DFT results

Within r2SCAN with HSE06 band edges, aluminum substituting for magnesium in tetragonal magnesium cadmium zinc sulfide (Mg2CdZnS4) [#121] (growth conditions most conducive to defect formation) is found to have a formation energy with the Fermi level at midgap of -0.53 eV. Within HSE06, tetragonal intermetallic Hf2IrCo2 [#127] is found to have a DOS within ~0.2 eV of EF of 0.465 states/eV per atom. Within r2SCAN, the (1 3 0) facet of tetragonal molybdenum oxide (Mo2O5) [#82] is found to have a surface energy of 0.8 J m-2. Within r2SCAN, NpMoC2 [Pnma] is found to have a Bader volume averaged over Np sites of 16.4 Å³, a Bader volume averaged over Mo sites of 12.5 Å³ and a Bader volume averaged over C sites of 11.2 Å³. A neutral selenium-on-sulfur antisite (site 3 of 3) in orthorhombic Zn8S5Se3 [#25] (32-atom supercell, referenced to the pure elements) was studied in r2SCAN, where its ΔEf equals 0.3 eV. The (21-31) facet of rhombohedral barium tin sulfide (BaSn3S4) [#146] was studied in r2SCAN+rVV10, where its surface energy equals 0.4 J m-2. monoclinic strontium hafnium tin oxide (Sr2HfSnO6) [#14] (temperature: 600 K) was studied in r2SCAN, where its phononic part of the thermal conductivity for heat flow along the crystallographic a axis equals 2.6 W/(m K), its κL,b equals 2.6 W/(m K) and its κph ∥ c equals 2.6 W/(m K). Within r2SCAN+rVV10, orthorhombic intermetallic Sr3Pd [#63] is found to have an interband ε2 at 0.5 eV of 69, an interband ε2 at 0.75 eV of 49, an interband ε2 at 1 eV of 29, an interband ε2 at 1.25 eV of 19, an interband ε2 at 1.5 eV of 15 and an interband ε2 at 2 eV of 6.9. β-AlGaO3/β-Al1.5In0.25Ga0.25O3 on β-Ga2O3(−201) was studied in a dielectric-dependent hybrid + spin-orbit coupling (remark: this method failed a lab check: barrier for holes), where its VBM of β-AlGaO3 relative to β-Al1.5In0.25Ga0.25O3 equals 0.001 eV. A random alloy of Nb1.5Mo0.5O5 [#15] was studied in HSE06, where its theoretical band gap Eg equals 1.1 eV. Within r2SCAN+rVV10, monoclinic cesium neodymium bismuth selenide (Cs3Nd2BiSe6) [#12] is found to have an electron effective mass of 0.62 m_e. Within r2SCAN+rVV10, amorphous Al2O3-ZnO-In2O3 (29.9 mol% Al2O3 and 19.4 mol% In2O3, balance ZnO) (remark: a learned potential made the glass) is found to have a minimum thermal conductivity κ_min at 300 K from the Cahill model of 1.1 W/(m K), a high-temperature limit of the Cahill-Pohl minimum thermal conductivity of 1.2 W/(m K), a longitudinal sound velocity of 5.70 km/s and a transverse acoustic velocity of 2.94 km/s.